DFT results

## triclinic C18H42O2OsP2 (P-1)
r²SCAN+rVV10 results
shear modulus G: 6.4 GPa
tensile modulus: 16.4 GPa
ν: 0.27
volumetric mass density: 1.72 g/cm^3
bulk modulus: 11.5 GPa
universal anisotropy factor AU: 2.6